AgSrAs (P6_3/mmc), element: Sr
functional: PBEsol, harmonic
1D u_rms (Sr, 298 K, PBEsol): 0.103 angstrom